formula	symmetry	system	method	result
monoclinic intermetallic Pd4Ni3Sn2	C2/m	-	HISS	density of states within about 0.2 eV of the Fermi level 0.409 states/eV per atom
24R-SiC	R3m	-	r2SCAN	elastic constant (C11) 523 GPa; elastic constant (C12) 109 GPa; elastic constant (C13) 52.0 GPa; elastic constant (C33) 575 GPa; elastic constant (C44) 176 GPa; elastic constant (C14) -14.1 GPa
CaLa2Mg5	I4/mmm	-	r2SCAN	nearest neighbours (Ca–Mg) 3.24 Å; nearest neighbours (Mg–Mg) 3.24 Å; nearest neighbours (La–Mg) 3.38 Å
RuO2(110)/NbP(101) interface	-	-	r²SCAN+rVV10	work of separation 2.83 J/m²; shortest distance across 1.67 Å; contact potential 0.98 eV
hexagonal SrSnSi3O9	P-6c2	temperature: 600 K	r2SCAN	frequency below which heat is carried in 100 nm grains (50%) 70 cm-1; frequency below which heat is carried in 100 nm grains (90%) 356 cm-1
Pb2USe4	Pbam	-	r²SCAN+rVV10	field gradient Vzz (Pb) -6.02 ×10²¹ V/m²; field gradient's asymmetry (Pb) 0.72
monoclinic copper zinc germanide (Cu6Zn3Ge)	P21/m	-	r2SCAN	mean Bader charge (Cu) -0.07 e; mean Bader charge (Zn) 0.17 e; mean Bader charge (Ge) -0.10 e
monoclinic LaAg3P2S8	C2/c	F dopant on a S site (FS), 8f position, fractional coordinates 0.14, 0.25, 0.31, synthesis conditions most favouring the defect	r²SCAN with HSE06 band edges	formation energy with Fermi level in mid gap 1.51 eV
monoclinic thallium indium tin iodide (Tl2In2SnI6)	C2/m	-	r²SCAN+rVV10	electrons per atom (filled shells, Tl 6s) 2.0; band centre from the valence band top (filled shells, Tl 6s) -4.66 eV; electrons per atom (filled shells, Tl 6p) 1.0; electrons per atom (filled shells, In 5s) 2.0; band centre from the valence band top (filled shells, In 5s) -2.83 eV; electrons per atom (filled shells, In 5p) 1.0
Na(100)/Yb3Si5(10-10) interface	-	-	r²SCAN+rVV10	work of separation 1.05 J/m²; shortest distance across 2.96 Å
(100)-oriented tetragonal intermetallic AuAgIn surface	I4mm	film thickness 10.7 Å	r²SCAN+SOC	density of states within about 0.2 eV of the Fermi level 0.297 states/eV per atom
monoclinic Li3Hf5Co3Ni2Ge5	C2	-	r²SCAN+rVV10	density 10.17 g/cm³; energy above competing phases 31 meV/atom; cohesive energy 5.22 eV/atom